crystal, symmetry, method, result
Li1 S8, Cm, r²SCAN, unit cell volume 398.7 Å³; number of formula units Z 2
alpha-cristobalite silica, P41212, GGA-PBEsol, unit cell volume 177.6 Å³; number of formula units Z 4; volume per atom 14.80 Å³
Ti6Ge5, Ibam, LDA, unit cell volume 662.6 Å³; number of atoms in the cell 44; volume per atom 15.06 Å³
Ir8 Ru1, I4/mmm, MACE-MPA-0 (machine-learned potential), unit cell volume 257.7 Å³; number of atoms in the cell 18; volume per atom 14.32 Å³
MgPdBe4, F-43m, r2SCAN+rVV10, unit cell volume 246.2 Å³; number of formula units Z 4; volume per atom 10.26 Å³
In3B2N5, C2/m, PET-OMAD-S (machine-learned potential), unit cell volume 235.6 Å³; number of atoms in the cell 20
double perovskite Ba2ScTaO6, -, GGA-PBEsol, unit cell volume 549.6 Å³; number of atoms in the cell 40
Si3 Zn1, P-6m2, PET-OMAD-S (machine-learned potential), unit cell volume 57.15 Å³; number of formula units Z 1
Li1 O2 Pr1, P21/c, MACE-MPA-0 (machine-learned potential), unit cell volume (Z = 4) 205.7 Å³
Br2 Cl2 Cs2 I2 Ta1, Fmmm, r2SCAN-L, unit cell volume (36 atoms) 1320 Å³
Ag1 Cr1 O4 Si1, Pnma, PBE+U, unit cell volume 326.8 Å³; number of atoms in the cell 28
ZrTi3Re8, P3m1, r²SCAN, unit cell volume 197.3 Å³; number of formula units Z 1; volume per atom 16.44 Å³